With PBE, we obtain for Hf₂ZrNbO₈ [Pmm2] a conventional cell volume (12 atoms) of 134.2 Å³ and a volume per atom of 11.18 Å³.
With PBE, we obtain for Cu₂In₂O₅ [P6₃/mmc] a conventional cell volume (Z = 2) of 235.7 Å³.
With r²SCAN, we obtain for K₃Tl₂AuO₂Te [P4̄m2] a conventional cell volume of 262.0 Å³ and a number of atoms in the cell of 9.
Calculations on Hg₃TeSe₂ [Cc] with r2SCAN+rVV10 yield a conventional cell volume (Z = 4) of 739.4 Å³ and a volume per atom of 30.81 Å³.
Calculations on BaSe₂O₆ [R3] with LDA yield a conventional cell volume (hexagonal axes) of 595.2 Å³ and a number of formula units Z of 3.
Calculations on Al2GeO5 [Pnnm] with r²SCAN yield a conventional cell volume (32 atoms) of 361.6 Å³.
With r²SCAN, we obtain for Ba4N2ClI [C2/m] a conventional cell volume of 476.7 Å³ and a number of formula units Z of 2.
With MACE-MPA-0 (machine-learned potential), we obtain for NaBiO₂ [C2/c] a conventional cell volume of 255.3 Å³ and a number of atoms in the cell of 16.
Calculations on LiMgFeCr2NbO8 [C2/m] with r²SCAN yield a conventional cell volume of 605.4 Å³ and a number of atoms in the cell of 56.
With LDA, we obtain for LaNi₂Ge₂ [I4/mmm] a conventional cell volume (10 atoms) of 164.0 Å³.
With r²SCAN, we obtain for Cu6Cr3RhMo4O24 [C2/c] a conventional cell volume of 1576 Å³, a number of formula units Z of 4 and a volume per atom of 10.37 Å³.
Calculations on Sb4O5 [I-4m2] with r²SCAN yield a conventional cell volume of 2290 Å³ and a number of formula units Z of 12.
With HSEsol, we obtain for RbScO₂ [I4̄2d] a conventional cell volume (16 atoms) of 297.9 Å³.
With r2SCAN+rVV10, we obtain for Rb₂CeUTe₄ [P2/m] a conventional cell volume of 315.5 Å³ and a number of atoms in the cell of 8.
With PBE+D3(BJ), we obtain for AgAlSi2N4 [I-4] a conventional cell volume (16 atoms) of 169.8 Å³.
With PBEsol, we obtain for Li₂AuSn₂ [I4₁/amd] a conventional cell volume of 408.0 Å³, a number of atoms in the cell of 20 and a volume per atom of 20.40 Å³.